DFT results

## Hf₃Pt₄ (space group No. 148)
r²SCAN results
density: 17.57 g cm⁻³
E_coh per atom: 7.15 eV per atom
DOS at the Fermi level: 0.48 per eV per atom